crystal  symmetry  method  remark  formation energy from the elements [eV per atom]
Nb-V-Ni compound Nb3VNi8  Immm  rVV10  doubtful: it includes the strain energy of another functional's geometry  -0.2
silver potassium manganese telluride (AgKMnTe2)  I-4m2  SevenNet-l3i5 (machine-learned potential)  -  -0.5